| Compound | Symmetry | Theory | Result |
|---|---|---|---|
| triclinic C14H16O3S | P-1 | r2SCAN+rVV10 | number of 2p electrons per carbon atom in filled states 2.8; centre of gravity of the occupied C 2p states with respect to the top of the valence band -5.05 eV; number of 1s electrons per hydrogen atom in filled states 0.7; centre of gravity of the occupied H 1s states with respect to the top of the valence band -5.51 eV; number of 2p electrons per oxygen atom in filled states 4.5; centre of gravity of the occupied O 2p states with respect to the top of the valence band -5.18 eV |
| tetragonal Sr2CuO2F2 | I4/mmm | r2SCAN | mean phonon frequency 245 cm⁻¹; Debye temperature from the first moment of the phonon density of states 470 K; largest phonon DOS gap 0 cm⁻¹; zero-point energy (ZPE) 45.6 meV/atom; specific heat at constant volume at 298 K 0.497 J g⁻¹ K⁻¹ |
| monoclinic C2H10CdCl4N2 | P21/c | r2SCAN+rVV10 | calculated minimum direct energy gap 4.15 eV |
| orthorhombic BaSrSn3 | Cmcm | r2SCAN | unscreened free-carrier plasma energy ħω_p 2.80 eV; smallest principal Drude plasma energy ħω_p 1.65 eV; lowest plasmon energy 11.01 eV; solar absorptance αs (opaque) 54 %; fraction of daylight transmitted by a 10-nm-thick film 35 %; spectral extent of optical hyperbolicity 0.20 eV |
| P-4m2 InGaP2(112) [zincblende (110)] on I-42d CuInS2(110), fit 2 | - | r2SCAN+rVV10 with HSE06 band edges | hole barrier from InGaP2 into CuInS2 0.182 eV; electron barrier from CuInS2 into InGaP2 0.774 eV |
| NaInGeS3 | P21/m | HSE06 | calculated band gap 1.70 eV |
| monoclinic LiSr2GeH | P21/m | r2SCAN + spin-orbit coupling | Eg (r2SCAN+SOC) 0.86 eV |
| rhombohedral Ba2PI | R-3m | r2SCAN+rVV10 | cell volume per atom 39.9 Å3/atom |
| cubic WMnFeAl | F-43m | r2SCAN | cell volume per atom 12.3 Å3/atom |
| orthorhombic Pt3Ag5 | Cmmm | SevenNet-l3i5 (machine-learned potential) | cell volume per atom 17.1 Å3/atom |
| InF3(01-12) [R-3c]/Ta3N5(110) [Cmcm] interface | - | r2SCAN+rVV10 | work of separation W_sep 1.08 J/m^2; minimum interfacial distance 2.03 Å; dipole-induced potential shift at the interface 0.293 eV |
| Sc3GaAl2 | P4/mmm | r2SCAN | g(EF) 0.38 per eV per atom |